## CuGeHo₃S₇ [P6₃, No. 173]
DFT (r2SCAN) results
rms displacement along one axis at 298 K (Ho): 0.091 Å
rms displacement along one axis at 298 K (Cu): 0.111 Å
rms displacement along one axis at 298 K (Ge): 0.081 Å
rms displacement along one axis at 298 K (S): 0.089 Å

## monoclinic hexaindium heptasulfide (100) covered by cubic nickel monoaluminide (110)
r2SCAN+rVV10 results
remark: this method failed a lab check: work of separation
work of separation: 1.41 J/m²